DFT results

OFR2 run on Ag3InSnBi [R3, #146] finished: cell volume V (hexagonal axes, Z = 3) = 396.2 Å³